KMn<sub>4</sub>As<sub>3</sub> [P4/mmm, No. 123]
functional: r2SCAN+rVV10
unit cell volume (8 atoms): 192.0 Å³